| formula | symmetry | system | functional | remark | maximum PF/τ at 300 K [×10¹⁰ W/(m K² s)] | maximum PF/τ at 600 K [×10¹⁰ W/(m K² s)] | maximum PF/τ at 900 K [×10¹⁰ W/(m K² s)] |
|---|---|---|---|---|---|---|---|
| tetragonal Ca$_2$Ge$_7$O$_{16}$ | P$\bar{4}$b2 | holes in the valence band | r2SCAN + SOC | The holes are so heavy that they may hop rather than move in bands, which the calculation assumes | 6.0 | 9.5 | 10 |
| tetragonal Ag$_2$CdI$_4$ | I$\bar{4}$2m | electron transport | r2SCAN + SOC | - | 2.0 | 5.5 | 9.7 |
| monoclinic ordered CuInTe$_{0.5}$S$_{1.5}$ | C2 | electron transport | HSE06 + SOC | - | 1.4 | 3.8 | 6.8 |
| monoclinic Ba$_2$TiSe$_4$ | P2$_1$/m | holes in the valence band | r2SCAN + SOC | - | 15 | 25 | 28 |